Computed values

PET-OMAD-S (machine-learned potential) predicts that tetragonal Ag2GaInS4 in I-4 has a formation enthalpy of -0.5 eV/atom.